DFT results

Q: What does DFT-PBEsol give for antifluorite Li2Te [Fm-3m]?
A: The unit cell volume is 267.9 Å³ and the number of atoms in the cell is 12.

Task: estimate the DFT-PBEsol result for ScBiAl2O6 [P4/mmm, tetragonal].
Answer: volume of the unit cell 100.1 Å³ and number of formula units Z 1